Crystal; Space group; Functional; Cell volume (hexagonal axes, 15 atoms) [Å³]; Volume per atom [Å³]
hafnium tungsten carbide HfW₂C₂; R3̄m; DFT (r2SCAN); 185.0; 12.33